| Compound | Symmetry | Theory | Volume per atom [Å³/atom] |
|---|---|---|---|
| Mg6NiO8 | Fm-3m | r2SCAN+U | 9.6 |